DFT results

Task: estimate the HSE result for C12H10Cu3N36O2 [No. 2].
Answer: theoretical band gap 3.15 eV

Task: estimate the GGA-PBEsol result for Hf2InN [R3m].
Answer: lowest optical phonon at the zone centre (negative if imaginary) 78.79 cm⁻¹

Task: estimate the r²SCAN and r²SCAN+rVV10 result for TeSe4 [Cc].
Answer: largest Pockels coefficient 31.1 pm/V, largest n3r 1746 pm/V and largest n3r over the permittivity along the field 74.0 pm/V

Q: What does HSE give for gittinsite (CaZrSi2O7)?
A: The theoretical band gap is 6.59 eV.

Task: estimate the r²SCAN result for HfCoSi [Pnma].
Answer: field gradient Vzz (Hf) -9.75 ×10²¹ V/m², field gradient's asymmetry (Hf) 0.40, quadrupole coupling size (Hf) 794 MHz, highest NQR line (Hf) 168 MHz, field gradient Vzz (Co) 3.72 ×10²¹ V/m² and field gradient's asymmetry (Co) 0.87

Q: What does HSE06 + SOC give for electrons in iridarsenite (IrAs2)?
A: The Seebeck coefficient at 600 K (doping 1e+18 per cm³) is -691 μV/K, the Seebeck coefficient at 600 K (doping 1e+19 per cm³) is -493 μV/K, the Seebeck coefficient at 600 K (doping 1e+20 per cm³) is -303 μV/K and the Seebeck coefficient at 600 K (doping 1e+21 per cm³) is -151 μV/K.

Q: What does HSE06+D3(BJ) give for Ba2Ca2IBr7 [No. 8]?
A: The lowest optical phonon at the zone centre (negative if imaginary) is 14.97 cm⁻¹.

Q: What does r²SCAN+rVV10 with HSE06 band edges give for Pnma Sr2Sn(001) on R-3 CaSnO3(10-14)?
A: The valence offset (film less substrate) is 4.47 eV and the conduction offset (film less substrate) is 0.196 eV.

Q: What does r²SCAN give for AgCuAl2 [No. 25]?
A: The density is 6.361 g/cm³, the mean distance to the nearest neighbour is 2.679 Å, the lattice constant a is 2.799 Å, the lattice constant b is 4.469 Å, the lattice constant c is 4.703 Å and the mean distance from the Al site to its 12 nearest neighbours is 2.753 Å.

Task: estimate the r²SCAN result for Pt2ThSe4 [No. 88].
Answer: density 9.58 g/cm³, energy above competing phases 59 meV/atom and cohesive energy 4.95 eV/atom

Task: estimate the r²SCAN result for Pd3Zn [No. 194].
Answer: interband ε2 (3 eV) 11 and interband ε2 (5 eV) 5.3

Q: What does r²SCAN give for Ca4RhAg2 [R-3m]?
A: The unscreened plasma energy of free electrons is 3.28 eV, the lowest plasmon is 8.08 eV, the plasmonic quality −ε1/ε2 at 633 nm is 0.81, the sunlight absorbed by an opaque piece is 33 %, the daylight through a 10 nm film is 40 % and the width of hyperbolic range is 0.00 eV.

Q: What does r²SCAN give for Sc4Ga3Sn [No. 25]?
A: The colour CIELAB (L*) is 73, the colour CIELAB (a*) is 2, the colour CIELAB (b*) is 3 and the colour CIELAB (C*) is 4.

Task: estimate the r²SCAN+U result for VSbO2Br [No. 11].
Answer: net moment 0.00 μB per atom

Q: What does r²SCAN give for LaPtAlGe [No. 63]?
A: The elastic constant (C44) is 39.3 GPa, the elastic constant (C55) is 30.4 GPa and the elastic constant (C66) is 47.7 GPa.

Q: What does r²SCAN+rVV10 with HSE06 band edges give for Li(Ca) in Sr2CaP2 [No. 72] (in the growth that favours it most)?
A: The formation energy with Fermi level in mid gap is 0.38 eV.

Q: What does PET-OMat-S (machine-learned potential) give for CdBe3S3Te [R3m]?
A: The elastic constant C44 is 31.15 GPa, the Poisson's ratio (Hill average) is 0.276, the longitudinal speed of sound in a polycrystal is 5.361 km/s, the transverse speed of sound in a polycrystal is 2.982 km/s and the elastic Debye temperature is 369.6 K.

Task: estimate the r²SCAN+U result for CsAg2CeBr6 [No. 146].
Answer: effective density of valence states at 300 K 3.2e+20 per cm³, distance to the next valence band of its spin 0.00 eV and distance to the valence top of the other spin 0.00 eV

Q: What does r²SCAN shifted to the HSE06 gap give for tetragonal CsReO4 [No. 141]?
A: The onset of direct absorption at 1 per μm is 5.98 eV, the theoretical onset above band gap is 0.09 eV, the onset of direct absorption at 10 per μm is 6.04 eV, the direct absorption at 589 nm is 0.00 per μm and the efficiency of an ideal solar cell 0.5 μm thick by direct absorption is 0.0 %.

Q: What does r²SCAN give for Cs2RbK(TeO3)2 [P-3m1]?
A: The nearest neighbours (Te–O) is 1.86 Å, the nearest neighbours (K–O) is 2.74 Å, the nearest neighbours (Rb–O) is 2.97 Å and the nearest neighbours (Cs–O) is 3.29 Å.

Q: What does DFT-LDA give for AuAg2Sn2 [No. 51]?
A: The energy of formation is 0.02 eV per atom.

Q: What does PBEsol+SOC give for RbP3 [I4/mcm]?
A: The theoretical band gap is 1.30 eV.

Q: What does r²SCAN+rVV10 give for amorphous B–C–N–H (18 at.% B, 60 at.% C, 17 at.% N and 5 at.% H, 2.467 g/cc) (remark: a learned potential made the glass)?
A: The harmonic heat capacity (500 K) is 1.32 J/(g K) and the harmonic heat capacity (600 K) is 1.49 J/(g K).

Q: What does r²SCAN give for Y(TeO3)Br [No. 62]?
A: The field gradient Vzz (Y) is -9.71 ×10²¹ V/m², the field gradient's asymmetry (Y) is 0.21, the field gradient Vzz (Te) is -45.9 ×10²¹ V/m², the field gradient's asymmetry (Te) is 0.32, the field gradient Vzz (Br) is 7.90 ×10²¹ V/m² and the field gradient's asymmetry (Br) is 0.06.

Q: What does r²SCAN give for Ga2TaAsO8 [Cmmm] (-3.6% biaxial strain in the (010) plane, other dimensions held)?
A: The lowest optical phonon at the zone centre (negative if imaginary) is -101.7 cm⁻¹, the mean electronic relative permittivity is 4.287 and the long-wavelength refractive index (mean over directions) is 2.071.

Q: What does r²SCAN give for PmScNpO6 [No. 163]?
A: The electron mass (in the ab plane) is 17 m_e and the electron mass (along c) is 29 m_e.

Task: estimate the GFN1-xTB (tight binding) result for AlAs [Pa-3] (on the lattice of GaAs).
Answer: shear modulus (Hill average) 28.03 GPa, Young's modulus (Hill average) 65.06 GPa, elastic constant C11 72.52 GPa, elastic constant C12 11.66 GPa, elastic constant C44 26.53 GPa and Poisson's ratio (Hill average) 0.161
Experimentally, unstrained AlAs (F-43m) has a shear modulus of 42.4 GPa and a Young's modulus of 116 GPa. Experimentally, unstrained AlAs (zincblende, F-43m) has a Poisson's ratio of 0.3.

Q: What does r²SCAN give for NbSiO4 [No. 141]?
A: The bulk modulus is 218 GPa.

Q: What does r²SCAN give for Cu2Al2TeSe3 [No. 5] (at 600 K)?
A: The median free path (heat carriers) is 66 nm, the median speed (heat carriers) is 2.5 km/s and the median lifetime (heat carriers) is 28 ps.

Task: estimate the HSE result for CsRbNa2BrCl3 [No. 8].
Answer: lowest optical phonon at the zone centre (negative if imaginary) 48.64 cm⁻¹

Task: estimate the r²SCAN result for VMn3Ni12 [No. 123].
Answer: states at the Fermi level 0.55 per eV per atom

Task: estimate the r²SCAN result for MgZnGa2 [No. 123].
Answer: colour CIELAB (L*) 94, colour CIELAB (a*) -1, colour CIELAB (b*) 0.00 and colour CIELAB (C*) 1